Simulation summary

BiBO3 in P21/c by HSE06+D3 -> net magnetic moment 0.00 μB/formula unit
MgTiCu₄ in P4/mmm, tetragonal by r²SCAN -> total magnetic moment per formula unit 0.00 Bohr magnetons